Simulation summary

compound & symmetry & system & functional & remark & result & lab value \\
\hline
Tl2VI5Br & I4mm & on the lattice of Cs2VI5Br & HSE06 & - & calculated band gap 1.06 eV & - \\
K12Ga5Ge7H41 & Pm & - & HSE06 & - & calculated band gap 3.97 eV & - \\
ordered Hg$_{0.75}$Zn$_{0.25}$Se$_{0.25}$S$_{0.25}$Te$_{0.5}$ & P3m1, trigonal & 1 + 1 superlattice & WC & - & reflectance at 589 nm 32.52 %; refractive index at 589 nm 3.461; extinction coefficient at 589 nm 0.785; refractive index at 193 nm 1.630; extinction coefficient at 193 nm 2.048 & - \\
NbN(100) (Fm$\bar{3}$m) on top of CaSO$_{4}$(010) (Cmcm) & - & - & r²SCAN+rVV10 & this method failed a lab check: work of separation & separation work 0.766 J/m2 & - \\
CuNiS2 & I-42d & - & r2SCAN & - & ΔE$_{f}$ -0.36 eV/atom & - \\
La-Mg-Ag compound La$_{2}$MgAg & P4/mmm, tetragonal & - & r2SCAN & - & unscreened free-carrier plasma energy ħω_p 3.67 eV; smallest principal value of unscreened ħω_p 3.56 eV; first (lowest) plasmon energy 10.44 eV; plasmonic figure of merit −ε′/ε″ at 633 nm 0.46; solar absorptivity of the opaque material 40 %; VLT (10 nm film) 32 % & - \\
Ga$_{7}$BN$_{8}$ & Cm, monoclinic & Ga-on-N antisite (GaN), site 4b at 0.08 0.28 0.53 & HSE06 & further charges may be stable & ε(+4/+3) − E$_{v}$ 1.05 eV; E$_{c}$ − ε(+4/+3) 2.38 eV; ε(+3/+2) − E$_{v}$ 1.42 eV; E$_{c}$ − ε(+3/+2) 2.00 eV; ε(+2/+1) − E$_{v}$ 1.85 eV; E$_{c}$ − ε(+2/+1) 1.58 eV & - \\
Ba$_{2}$La$_{4}$S$_{5}$O$_{3}$ & Cm, monoclinic & - & HSE06 & - & calculated band gap 3.32 eV & - \\
lanthanum copper germanide (La$_{2}$CuGe) & P2$_{1}$/m, monoclinic & - & r2SCAN & - & resistivity × MFP, worst axis 62.4 ×10⁻¹⁶ Ω m² & - \\
ordered Ga$_{0.25}$Al$_{0.75}$N & P$\bar{4}$3m, cubic & N interstitial (N$_\text{i}$), in the growth that favours it most & r²SCAN with HSE06 band edges & further charges may be stable & defect formation energy ΔH$_{D}$,q (q = -3, E$_{F}$ = E$_{V}$) 19.32 eV & - \\
potassium thallium fluoride (KTl$_{2}$F$_{8}$) & C2/m, monoclinic & - & r2SCAN & - & ΔE$_{f}$ -2.05 eV/atom & - \\
gurimite (barium orthovanadate) & - & V 2p core level, reference: vanadium, in space group 229 & r2SCAN & - & electron binding energy with the valence band edge E$_{v}$ taken as zero 513.92 eV; binding energy shift ΔE$_{B}$ 1.82 eV; initial-state contribution to the binding energy shift -0.43 eV; core-hole screening contribution to the binding energy shift 2.26 eV & - \\
BaMoO$_{3}$(SeO$_{3}$) & P2$_{1}$/c, monoclinic & - & r2SCAN & - & modulus of rigidity 27.5 GPa; E 71.3 GPa; ν 0.29; ρ 5.06 g/cm3; bulk modulus under hydrostatic loading 56.7 GPa; universal anisotropy factor A$_{U}$ 0.40 & - \\
sodium strontium thorium chloride (Na$_{2}$SrThCl$_{8}$) & P2/m, monoclinic & - & r²SCAN+rVV10 shifted to the HSE06 gap & - & refractive index at 589 nm for light polarized at 38° to a 1.66; index of refraction for b-polarized light (589 nm) 1.69; index of refraction at 589 nm for light polarized 40° from the c-axis 1.70 & - \\
manganese uranium telluride (MnUTe$_{3}$) & Cmcm, orthorhombic & - & r²SCAN+rVV10 & - & 3d-projected local density of states at the Fermi level per eV per manganese atom 0.083; 6d-projected local density of states at the Fermi level per eV per uranium atom 0.13; 5f-projected local density of states at the Fermi level per eV per uranium atom 1.56; 5s-projected local density of states at the Fermi level per eV per tellurium atom 0.007; 5p-projected local density of states at the Fermi level per eV per tellurium atom 0.19 & - \\
Nb4VS8 & P63/mmc & - & r2SCAN & - & resistivity × MFP, worst axis 103 ×10⁻¹⁶ Ω m²; spin polarization P of the electric current -7 % & - \\
Fe15Ge & Cmmm & - & r2SCAN & - & resistivity × MFP, worst axis 15.1 ×10⁻¹⁶ Ω m²; spin polarization P of the electric current 50 % & - \\
palladium mercury sulfide (Pd$_{5}$HgS) & P4/mmm, tetragonal & - & HSE06 & - & calculated energy gap including spin-orbit interaction 0.00 eV & - \\
LaC & C2/m & - & r2SCAN & - & 5d-projected local density of states at the Fermi level per eV per lanthanum atom 0.50; 4f-projected local density of states at the Fermi level per eV per lanthanum atom 0.097; 2p-projected local density of states at the Fermi level per eV per carbon atom 0.20 & - \\
bismuth antimonide (Bi$_{9}$Sb) & Cm, monoclinic & - & r²SCAN+rVV10 & - & C$_{44}$ 10.0 GPa; C$_{55}$ 17.8 GPa; C$_{66}$ 30.9 GPa; C$_{15}$ -6.5 GPa; C$_{25}$ 0.3 GPa; C$_{35}$ -17.4 GPa & - \\
Co-Ni-Rh compound Co$_{3}$Ni$_{2}$Rh$_{2}$ & C2/m, monoclinic & - & r²SCAN with spin–orbit coupling & - & dimensionless magnetic hardness (κ) 0.39; theoretical maximum energy product 281 kJ/m³; total spin magnetisation (μ₀M_spin) 1.28 T & - \\
HfGa3 on ZnS(001) & - & - & r2SCAN & - & specific interface energy γ$_{i}$ 0.41 J/m2 & - \\
rubidium aluminum hydride (Rb$_{3}$Al$_{2}$H$_{9}$) & P6$_{3}$/mmc, hexagonal & - & r2SCAN & - & convex hull distance ΔE$_{hull}$ 0.0 meV per atom; E$_{coh}$ 2.49 eV/atom; ρ 2.41 g/cm3 & - \\
LiCuCO$_{3}$ & P2$_{1}$/c, monoclinic & Mg on the Cu site (MgCu) & r²SCAN with HSE06 band edges & further charges may be stable & ε(+1/-1) − E$_{v}$ 2.18 eV; E$_{c}$ − ε(+1/-1) 1.38 eV & - \\
beta-selenium dioxide & Pmc2$_{1}$, orthorhombic & - & r²SCAN and r²SCAN+rVV10 & - & static dielectric constant ε$_{0}$ 10.1 & - \\
La$_{4}$Cu$_{4}$O$_{4}$Se$_{3}$S & P4mm, tetragonal & - & r2SCAN & - & largest phonon frequency in the Brillouin zone 545 cm⁻¹; frequency of the uppermost LO branch as q → 0 545 cm⁻¹; average phonon frequency 190 cm⁻¹; T$_{D}$ derived from the average phonon frequency 364 K; widest gap in the phonon density of states 25 cm⁻¹; E$_{ZPE}$ 35.3 meV per atom & - \\
Ta2FeGa3 & P63/mmc & - & r2SCAN & - & density of states at the Fermi energy 0.29 per eV per atom & - \\
rhodochrosite (manganese carbonate) & R$\bar{3}$c, rhombohedral & - & r²SCAN+D3 & D3 may have made this false & μ$_{spin}$(Mn) 4.25 Bohr magnetons & ordered moment 5 μB (calcite, for Mn) \\
barium gallium tin nitride (Ba$_{2}$GaSnN) & P2$_{1}$/m, monoclinic & - & r²SCAN+rVV10 & - & C$_{44}$ 27.7 GPa; C$_{55}$ 22.6 GPa; C$_{66}$ 20.7 GPa; C$_{15}$ 4.7 GPa; C$_{25}$ 1.0 GPa; C$_{35}$ 6.9 GPa & - \\
Mn-Rh-Al compound MnRh$_{2}$Al & Fm$\bar{3}$m, cubic & - & PBEsol & - & electronic DOS in a window of about ±0.2 eV centered on the Fermi energy 0.587 states/eV per atom; mean Fermi velocity ⟨v$_{F}$⟩ 2.026 10⁵ m/s; near-E$_{F}$ spin polarization 87.80 %; maximum local spin moment 3.344 Bohr magnetons & - \\
barium calcium magnesium bromide (BaCaMgBr$_{6}$) & P$\bar{3}$1c, trigonal & - & r²SCAN+rVV10 & - & conduction-band effective mass parallel to the ab plane 0.40 m_0; electron effective mass m$_{e}$* along the c direction 0.45 m_0 & - \\
Fd-3m LaRh2(100) on Fm-3m Li2O(111), fit 2 & - & - & r²SCAN+rVV10 with HSE06 band edges & this method failed a lab check: a barrier's change between two metals on one substrate & φ$_{Bn}$ 3.07 eV; φ$_{Bp}$ 3.60 eV & - \\